Simulation summary

| Compound | Symmetry | Method | Remark | Result |
|---|---|---|---|---|
| tetradymite-type Bi2Te2Se | - | rVV10 | - | unit cell volume (hexagonal axes) 510.2 Å³; number of atoms in the cell 15 |
| CuAu5Se3 | #1 | r2SCAN+rVV10 | - | unit cell volume (72 atoms) 1500 Å³; volume per atom 20.84 Å³ |
| PbSi3CGe3 | R3m | GGA-PBE | - | unit cell volume (hexagonal axes, 24 atoms) 497.7 Å³ |
| Ba4Te2I3 | #164 | r2SCAN+rVV10 | - | unit cell volume 406.4 Å³; number of atoms in the cell 9; volume per atom 45.16 Å³ |
| TaZrTi2Si4 | #6 | GGA-PBEsol | - | unit cell volume (Z = 1) 122.2 Å³; volume per atom 15.27 Å³ |
| CoPt2NiSi4 | #6 | GGA-PBEsol | - | unit cell volume (8 atoms) 105.5 Å³ |
| NbW2Se2Te4 | #156 | rVV10 | - | unit cell volume 233.4 Å³; number of formula units Z 1; volume per atom 25.93 Å³ |
| MgHg2Zn3Te6 | #156 | r²SCAN | - | unit cell volume 380.4 Å³; number of formula units Z 1; volume per atom 31.70 Å³ |
| SnZnO2 | #99 | PBE+D3(BJ) | - | unit cell volume 66.77 Å³; number of atoms in the cell 4; volume per atom 16.69 Å³ |
| rubidium hydrosulfide | #11 | r²SCAN | - | unit cell volume 159.5 Å³; number of formula units Z 2 |
| Hf2Zr2S5Te3 | #6 | optPBE-vdW | - | unit cell volume 324.3 Å³; number of formula units Z 1; volume per atom 27.02 Å³ |
| HgPbZn8Se6Te4 | C2 | PET-OMat-S (machine-learned potential) | - | unit cell volume 1123 Å³; number of formula units Z 2; volume per atom 28.08 Å³ |
| ZrTiSe2S2 | #10 | rev-vdW-DF2 | - | unit cell volume 133.0 Å³; number of atoms in the cell 6 |
| Au | Im-3m | EAM (force field) | - | unit cell volume 33.44 Å³; number of atoms in the cell 2 |
| fluorite-type nickel disilicide | - | GGA-PBEsol | - | unit cell volume 156.5 Å³; number of formula units Z 4 |
| Sn5C4Ge | #160 | PET-MAD-S 1.6 (machine-learned potential) | doubtful: it relaxed to a cell whose proportions differ from the given one's by over 8% | unit cell volume (hexagonal axes) 541.5 Å³; number of formula units Z 3 |
| TiIrGa5 | #123 | LDA | - | unit cell volume (Z = 1) 109.4 Å³; volume per atom 15.63 Å³ |
| Ti3InN2 | #194 | SevenNet-l3i5 (machine-learned potential) | - | unit cell volume (12 atoms) 153.6 Å³ |
| LaThN2 | P63/mmc | r²SCAN | - | unit cell volume 143.9 Å³; number of atoms in the cell 8; volume per atom 17.99 Å³ |
| Rh2PdZn3 | P4/mmm | vdW-DF2 | - | unit cell volume 92.03 Å³; number of formula units Z 1 |
| YMg15ScSi7O32 | #8 | r2SCAN0 | - | unit cell volume 1082 Å³; number of formula units Z 2 |
| SnCdSeTe | #99 | PET-OMat-S (machine-learned potential) | - | unit cell volume 116.0 Å³; number of atoms in the cell 4 |
| Fe7Ni | Im-3m | GGA-PBEsol | - | unit cell volume 175.2 Å³; number of atoms in the cell 16 |
| HgZn5S3Se3 | P3m1 | HSE | - | unit cell volume 270.1 Å³; number of formula units Z 1; volume per atom 22.51 Å³ |